BaCaF5 (Pmmm)
functional: r2SCAN meta-GGA
n(Ba 5p) per atom summed over filled states: 5.9
band center ε_5p − E_F of occupied Ba states: -8.51 eV
n(F 2p) per atom summed over filled states: 5.7
band center ε_2p − E_F of occupied F states: -1.51 eV

Ti8C5 (titanium carbide) (#166)
functional: PBEsol+DMFT at 600 K with a fixed double counting, paramagnetic
theoretical paramagnetic-phase band gap from dynamical mean-field theory: 0.0 eV
DMFT quasiparticle mass enhancement m*/m_b: 1.14
linear specific-heat coefficient γ (DMFT, per f.u.): 6.9 mJ/(mol K²)
maximum root-mean-square z component of the instantaneous local moment in DMFT: 1.56 μB
maximum single-axis long-lived local moment of the paramagnetic phase from DMFT: 0.10 μB

TiBaAs2O8 (#147)
functional: DFT (PBEsol)
min. optical phonon freq. at Γ (imag. as negative): 64.73 1/cm
mean electronic dielectric constant ε_∞: 4.047
static refractive index n(0) averaged over directions: 2.012
optical birefringence (extraordinary minus ordinary): -0.076

ordered CdTe0.25Se0.75 (#160)
functional: r2SCAN+rVV10
shear modulus: 14.2 GPa
E-modulus: 38.9 GPa
Poisson's ratio: 0.37
crystallographic density D_x: 5.66 g/cm3
hydrostatic bulk modulus: 50.5 GPa
universal anisotropy: 1.3